r²SCAN predicts that Cu6MnPd12 (R-3, rhombohedral) has a C11 of 262 GPa, a C12 of 138 GPa, a C13 of 115 GPa, a C33 of 287 GPa, a C44 of 39.5 GPa and a C14 of 8.5 GPa.

r²SCAN gives GaMg2O6Sb (R3, rhombohedral) a C15 of 11.8 GPa.

r²SCAN gives YbFe2Al10 (Cmcm) a C11 of 212 GPa, a C12 of 46.1 GPa, a C13 of 53.6 GPa, a C22 of 212 GPa, a C23 of 36.0 GPa and a C33 of 193 GPa.

r²SCAN predicts that Pd2SiSn (Pmn21, orthorhombic) has a C44 of 76.1 GPa, a C55 of 72.5 GPa and a C66 of 72.5 GPa.

r2SCAN+rVV10 gives Ba5I5P (C2/m, monoclinic) a C44 of 5.2 GPa, a C55 of 17.9 GPa, a C66 of 5.8 GPa, a C15 of -10.3 GPa, a C25 of 0.1 GPa and a C35 of 8.6 GPa.

r²SCAN gives CaCl18Cs2Ta6 (R-3, rhombohedral) a C11 of 38.0 GPa, a C12 of 10.3 GPa, a C13 of 15.8 GPa, a C33 of 49.4 GPa, a C44 of 16.8 GPa and a C14 of -2.2 GPa.

r2SCAN+rVV10 gives AsBa6Rh2 (C2/m, monoclinic) a C46 of -7.6 GPa.

r²SCAN predicts that lithium thioantimonate(III) (Pna21, orthorhombic) has a C44 of 15.6 GPa, a C55 of 19.7 GPa and a C66 of 13.7 GPa.

r2SCAN+U predicts that Sr2YCu2FeO7 (Ima2) has a C11 of 189 GPa, a C12 of 75.6 GPa, a C13 of 70.4 GPa, a C22 of 236 GPa, a C23 of 85.0 GPa and a C33 of 260 GPa.

r²SCAN gives PdYZn (Pnma, orthorhombic) a C11 of 130 GPa, a C12 of 87.2 GPa, a C13 of 61.6 GPa, a C22 of 113 GPa, a C23 of 100 GPa and a C33 of 138 GPa.

r²SCAN predicts that Cd2GeK4Sn (Amm2, orthorhombic) has a C11 of 26.8 GPa, a C12 of 5.4 GPa, a C13 of 15.6 GPa, a C22 of 33.5 GPa, a C23 of 6.0 GPa and a C33 of 32.2 GPa.

r²SCAN gives NbVAu (P-1) a C11 of 280 GPa, a C12 of 108 GPa, a C13 of 119 GPa, a C22 of 186 GPa, a C23 of 121 GPa and a C33 of 266 GPa.

r²SCAN predicts that double perovskite IrMgO6Sm2 has a C46 of -4.1 GPa.

r²SCAN gives La2O6RhSr (P21/c, monoclinic) a C44 of 49.0 GPa, a C55 of 35.1 GPa, a C66 of 70.4 GPa, a C15 of -0.2 GPa, a C25 of -21.3 GPa and a C35 of 11.5 GPa.

r2SCAN+rVV10 gives C16H12K2O6 (P21/c) a C11 of 107 GPa, a C12 of 30.5 GPa, a C13 of 15.8 GPa, a C22 of 24.4 GPa, a C23 of 13.7 GPa and a C33 of 23.4 GPa.

r²SCAN gives Ge2NiY (Cmcm, orthorhombic) a C44 of 62.5 GPa, a C55 of 50.3 GPa and a C66 of 49.8 GPa.